formula, space group, case, method, remark, result
RbPt4O8, R-3m, -, r2SCAN meta-GGA, -, E_above_hull 62 meV/atom; crystal binding energy relative to isolated atoms 4.27 eV per atom; DOS at EF 0.54 per eV per atom; γ_bare 16.6 mJ/(mol K²); crystallographic density Dx 7.26 g cm⁻³; formation energy E_f calculated with spin–orbit coupling (SOC) -0.733 eV per atom
RbBaFe2Br8, P-1, -, r2SCAN+U+rVV10, -, E_above_hull 84 meV/atom; DOS at EF 0.63 per eV per atom; γ_bare 17.9 mJ/(mol K²); crystallographic density Dx 4.08 g cm⁻³
SrLaRh4, F-43m, -, r2SCAN meta-GGA, -, E_above_hull 0.0 meV/atom; crystal binding energy relative to isolated atoms 5.09 eV per atom; DOS at EF 0.73 per eV per atom; γ_bare 10.32 mJ/(mol K²); crystallographic density Dx 9.38 g cm⁻³
(001)-oriented TaNi4P2 surface, P42/mnm, d_slab = 3.5 Å, PBEsol+DMFT, -, Sommerfeld coefficient 22.239 mJ/(mol K²)
HfTi2PdNi3P4, Pm, -, PBEsol+DMFT, -, Sommerfeld coefficient 5.38 mJ/(mol K²)
ScAg2Zn2, Cm, -, r2SCAN meta-GGA, -, E_above_hull 67 meV/atom; crystal binding energy relative to isolated atoms 2.74 eV per atom; DOS at EF 0.29 per eV per atom; γ_bare 3.40 mJ/(mol K²); crystallographic density Dx 7.79 g cm⁻³
Cs4RuO4, C2/m, -, r2SCAN+rVV10, -, "constant-volume heat capacity (Cv, 50 K) 92.7 J/(mol K); constant-volume heat capacity (Cv, 100 K) 141.3 J/(mol K); constant-volume heat capacity (Cv, 200 K) 180.9 J/(mol K); constant-volume heat capacity (Cv, 298 K) 198.9 J/(mol K); constant-volume heat capacity (Cv, 600 K) 216.9 J/(mol K); constant-volume heat capacity (Cv, 1000 K) 221.4 J/(mol K)"
ScHfGe4, Amm2, -, r2SCAN meta-GGA, -, E_above_hull 0.0 meV/atom; crystal binding energy relative to isolated atoms 4.86 eV per atom; DOS at EF 0.26 per eV per atom; γ_bare 3.72 mJ/(mol K²); crystallographic density Dx 7.87 g cm⁻³; formation energy E_f calculated with spin–orbit coupling (SOC) -0.543 eV per atom
a-Co0.64Zr0.17B0.12Fe0.07, -, -, r2SCAN meta-GGA, a learned potential made the glass, phonon contribution to the entropy at 300 K 3.46 k_B per atom; zero-point energy per atom 40.9 meV/atom
PdIn, Pm-3m, -, r2SCAN meta-GGA, -, vib. entropy (50 K) 15.8 J/(mol K); vib. entropy (100 K) 39.6 J/(mol K); vib. entropy (200 K) 70.6 J/(mol K); vib. entropy (298 K) 89.8 J/(mol K); vib. entropy (600 K) 124.2 J/(mol K); vib. entropy (1000 K) 149.6 J/(mol K)
Y4NBr3Cl2, C2/m, -, r2SCAN+rVV10, -, E_above_hull 43 meV/atom; crystal binding energy relative to isolated atoms 4.93 eV per atom; DOS at EF 0.07 per eV per atom; γ_bare 1.6 mJ/(mol K²); crystallographic density Dx 4.70 g cm⁻³
FeIr2Zn, P4/mmm, -, PBEsol+DMFT, not the ground state, Sommerfeld coefficient 26.716 mJ/(mol K²)